First-principles data

## AgInGeTe4 (I-4)
r²SCAN with spin–orbit coupling results
remark: The undoped crystal's own electrons and holes change the coefficient by 10 μV/K or more up to 10¹⁸ per cm³ at 900 K, and the second set's often at heavier doping and lower temperature too. Those values hang on the gap, and on giving electrons and holes the same relaxation time. r2SCAN usually makes a gap too narrow. HSE06 gives these bands a gap of 1.10 eV
a-axis Seebeck coefficient αa (undoped, T = 600 K): 131 μV/K
a-axis Seebeck coefficient αa (undoped, T = 900 K): 108 μV/K
Seebeck coefficient Sc of the undoped material at 600 K: -25 μV/K
Seebeck coefficient Sc of the undoped material at 900 K: 33 μV/K

## Cu2MgSiTe3S (Cm)
r²SCAN with spin–orbit coupling results
remark: The undoped crystal's own electrons and holes change the coefficient by 10 μV/K or more up to 10¹⁸ per cm³ at 900 K, and the second set's often at heavier doping and lower temperature too. Those values hang on the gap, and on giving electrons and holes the same relaxation time. r2SCAN usually makes a gap too narrow. HSE06 gives these bands a gap of 1.62 eV
thermopower S (undoped, best-conducting direction, 600 K): -54 μV/K
thermopower S (undoped, best-conducting direction, 900 K): -71 μV/K
thermoelectric power of the undoped crystal along its second-best conducting axis at 600 K: -241 μV/K
thermoelectric power of the undoped crystal along its second-best conducting axis at 900 K: -244 μV/K
thermoelectric power of the undoped crystal along its least conducting principal axis at 600 K: -479 μV/K
thermoelectric power of the undoped crystal along its least conducting principal axis at 900 K: -94 μV/K